First-principles data

Crystal; Case; Method; Remark; σ[ε(+1/0)] over sites, level referenced to the VBM [eV]
amorphous Ga2O3; interstitial K; DFT-HSE06; "this method failed its lab check; a learned potential made the glass; only 2 of 6 sites gave a value"; 0.14